Calculated properties

Compound, Space group, Functional, Remark, Result
SiO₂, C222₁, r²SCAN, -, strongest infrared line 1083 cm-1; strongest infrared line's intensity 612 km/mol; total infrared intensity 2495 km/mol; highest polar longitudinal frequency 1284 cm-1
Ti₈Co₂PdSb₄, I4̄2m, r²SCAN, -, nearest neighbours (Co–Co) 2.47 Å; nearest neighbours (Ti–Co) 2.52 Å; nearest neighbours (Pd–Sb) 2.62 Å
FeAuBr5, C2/c, r²SCAN+U+rVV10, -, calculated band gap with spin-orbit coupling 0.00 eV
FeV₂TeSe₅, Cm, r²SCAN+rVV10, doubtful, density of states within about 0.2 eV of the Fermi level 0.295 states/eV per atom; spin polarisation near the Fermi level -41.92 %; largest spin moment on one atom 2.827 μB